First-principles data

Formula  Symmetry  Method  Density ρ [g/cm3]  E_hull (compound itself excluded from the hull) [meV/atom]  Cohesive energy per atom [eV atom⁻¹]
Hf3TiSn4O12  Pm  r²SCAN  7.44  138  6.18